Computed values

Q: What does PBEsol give for GaAl4N5 (Immm)?
A: The static dielectric constant is 22.1.

Task: estimate the r²SCAN+rVV10 and HSE06 result for BaSrMnS3 (Pnma).
Answer: static dielectric constant 10.7